DFT results

| crystal | symmetry | theory | remark | formation energy [eV atom⁻¹] |
|---|---|---|---|---|
| hexagonal SmPdP | P63/mmc | r²SCAN | - | -1.4 |
| 3R-CuAlO2 | - | BLYP | - | -2.2 |
| hexagonal SrCuGe | P63/mmc | MS0 | - | -0.4 |
| tetragonal VCo4Zn3 | I4/mmm | r²SCAN | - | 0.0 |
| tetragonal CuScO | P4/nmm | r²SCAN | - | -2.0 |
| monoclinic Ga2Se3S2 | Cm | MACE-MPA-0+D3(BJ) (machine-learned potential) | - | -0.4 |
| HgZn2S3 | Fdd2 | r²SCAN | - | -0.7 |
| Ti5In | Cmmm | AM05 | doubtful: it includes the strain energy of another functional's geometry | -0.1 |
| rhombohedral Mo4P3Te2 | R3m | r²SCAN+D4 | - | -0.6 |
| tetragonal PaRuPH | P4/nmm | r²SCAN | - | -0.9 |
| tetragonal Sc2AgSi2 | P4/mbm | r²SCAN | - | -0.7 |
| monoclinic CoP4O12 | C2/c | r²SCAN+U | - | -2.0 |
| rhombohedral Ho2MgFe3 | R-3m | r²SCAN | - | 0.1 |
| tetragonal BaAg2O4 | I41/a | r²SCAN | - | -1.1 |
| YPd5Ga7 | Imm2 | r²SCAN | - | -0.6 |
| YSc2PdO | P4/mmm | r²SCAN | - | -1.6 |